orthorhombic InCuMg₂ (#38) / r²SCAN / unit cell volume (Z = 2): 154.4 Å³
Hf3C2O (C2/m) / r²SCAN+rVV10 / volume of the conventional unit cell: 293.0 Å³ / number of atoms in the cell: 24
tetragonal Co₂CaGe₂ (#139) / AM05 / unit cell volume: 156.4 Å³ / number of atoms in the cell: 10 / volume per atom: 15.64 Å³
hexagonal Al₃Ag₂CuY₃ (#189) / PET-MAD-S 1.6 (machine-learned potential) / volume of the conventional unit cell (9 atoms): 186.4 Å³ / volume per atom: 20.71 Å³
trigonal ordered Mg₀.₃₇₅Zn₀.₆₂₅S₀.₈₇₅Se₀.₁₂₅ (#156) / GGA-PBEsol / unit-cell volume (16 atoms): 333.0 Å³ / volume per atom: 20.81 Å³
Sc2Co2Ge3 (Cmcm) / PET-OMat-S (machine-learned potential) / cell volume: 444.2 Å³ / number of formula units Z: 4 / volume per atom: 15.87 Å³
Ti2MoAu (P4/mmm) / AM05 / unit-cell volume (4 atoms): 63.18 Å³
CuCrO2 (R-3m) / GGA-PBEsol / cell volume (hexagonal axes, Z = 3): 125.3 Å³
monoclinic Al₃Ga₃Sb₂PAs₃ (#8) / PET-OMAD-S (machine-learned potential) / unit cell volume: 578.7 Å³ / number of formula units Z: 2
monoclinic ordered Sc₀.₇₅Al₀.₂₅N (#12) / GGA-PBEsol / unit-cell volume (16 atoms): 167.8 Å³ / volume per atom: 10.48 Å³
tetragonal Pt₉Rh₂Co (#123) / r²SCAN / volume of the unit cell: 177.4 Å³ / number of formula units Z: 1
orthorhombic Mo₄TaZr (#65) / EAM (force field) / volume of the conventional unit cell: 201.2 Å³ / number of atoms in the cell: 12
langasite-type BNGS / r²SCAN / unit cell volume (Z = 1): 328.2 Å³
Sc2RuGa3 (R-3m) / r²SCAN / volume of the unit cell (hexagonal axes, Z = 3): 299.2 Å³ / volume per atom: 16.62 Å³
WSi2 (P6/mmm) / PET-OMAD-S (machine-learned potential) / cell volume (Z = 1): 41.05 Å³
orthorhombic Ni₄PdMn₃ (#25) / r²SCAN (remark: not the ground state; doubtful) / conventional cell volume: 101.5 Å³ / number of atoms in the cell: 8
trigonal PbHfB (#164) / revTPSS / cell volume: 105.7 Å³ / number of atoms in the cell: 6
cubic ordered Cd₂Sn₀.₅Si₀.₅O₄ (#216) / GGA-PBEsol / unit cell volume: 729.7 Å³ / number of atoms in the cell: 56 / volume per atom: 13.03 Å³
trigonal WNbZrC₃ (#156) / GGA-PBEsol / cell volume V: 67.09 Å³ / number of formula units Z: 1
cubic Zn₂Ta (#227) / HSE / cell volume V (24 atoms): 355.8 Å³
rhombohedral AgMo (#166) / EAM (force field) / unit cell volume (hexagonal axes, 6 atoms): 104.4 Å³
rhombohedral ordered SnSe₀.₅Te₀.₅ (#166) / r²SCAN0 / unit-cell volume (hexagonal axes): 709.6 Å³ / number of atoms in the cell: 24 / volume per atom: 29.57 Å³
orthorhombic Co₃VTi₂Si₃ (#38) / GGA-PBE / volume of the unit cell: 228.2 Å³ / number of formula units Z: 2
RaLaFe2O5 (Pmm2) / r²SCAN / conventional cell volume: 250.7 Å³ / number of formula units Z: 2 / volume per atom: 13.93 Å³